Computed values

Q: What does r²SCAN give for MoRuSi (Pnma, no. 62)?
A: The bulk modulus is 268 GPa.

Task: estimate the r²SCAN+rVV10 result for Sr3Bi2O (Cmcm, no. 63).
Answer: bulk modulus 39 GPa

Task: estimate the r²SCAN result for Zr5CuSb3 (P63/mcm, no. 193).
Answer: bulk modulus 124 GPa

Q: What does r²SCAN+U give for ZnCoFe4O8 (F-43m)?
A: The bulk modulus is 184 GPa.

Q: What does r²SCAN give for Zr2TiN2 (R-3m, no. 166)?
A: The bulk modulus is 194 GPa.

Task: estimate the vdW-DF-cx result for disilicon dinitride oxide (Si2ON2) (Cmc21, no. 36).
Answer: bulk modulus 111 GPa

Q: What does r²SCAN give for MoGaAl (P1, no. 1)?
A: The bulk modulus is 155 GPa.

Task: estimate the r²SCAN result for BeWN2 (P63mc, no. 186).
Answer: bulk modulus 307 GPa

Task: estimate the GGA-PBEsol result for CuSnSb2 (Cmmm, no. 65).
Answer: bulk modulus 68 GPa

Task: estimate the r²SCAN result for orthorhombic PMW.
Answer: bulk modulus 98 GPa

Q: What does GGA-PBEsol give for CaYPTe (R3m, no. 160) (lattice fixed to that of CaLaPTe)?
A: The bulk modulus is 40 GPa.

Q: What does r²SCAN give for LaIr2Ge (I41/amd, no. 141)?
A: The bulk modulus is 159 GPa.